{"compound": "WMo2Ge3Si3", "space_group": "Cm", "system": "vanadium replacing molybdenum (next to 6 Ge and 4 Si), sublattice concentration 1/6", "method": "SevenNet-0 (machine-learned potential)", "substitutional energy [eV]": 0.48}
{"compound": "Sc3Zn3O", "space_group": "Fd-3m", "system": "(100) surface, ending in half a plane of Sc over Sc", "method": "r²SCAN", "WF [eV]": 3.20}
{"compound": "Ta2RhS6", "space_group": "C2/m", "method": "r2SCAN+rVV10", "DOS at EF [per eV per atom]": 0.22}
{"compound": "Mg3Rh5Si2", "space_group": "P4/mbm", "method": "r²SCAN", "cell volume per atom [A^3/atom]": 14.8}
{"compound": "Sc3Bi2Se", "space_group": "P-3m1", "method": "linear response in r2SCAN", "EPC constant λ": 0.30}
{"compound": "Zr3Mn2Fe", "space_group": "P4/mmm", "method": "r²SCAN", "interband ε2 at 0.5 eV": 63, "interband ε2 at 0.75 eV": 33, "interband ε2 at 1 eV": 21, "interband ε2 at 1.25 eV": 19, "interband ε2 at 1.5 eV": 17, "interband ε2 at 2 eV": 13}
{"compound": "PbHg3Te4", "space_group": "P-43m", "method": "r2SCAN0", "cell volume per atom [A^3/atom]": 37.9}
{"compound": "La4CO3", "space_group": "P2/c", "method": "r²SCAN", "bare plasma frequency ωpl [eV]": 4.40, "RMS Fermi velocity [×10⁵ m/s]": 6.57, "interconnect figure of merit ρλ [×10⁻¹⁶ Ω m²]": 17.4, "lowest free-carrier plasma energy [eV]": 4.08, "maximum plasma frequency [eV]": 4.59, "electrical resistivity times electron mean free path (ρ·λ) for transport along the best axis [×10⁻¹⁶ Ω m²]": 16.3}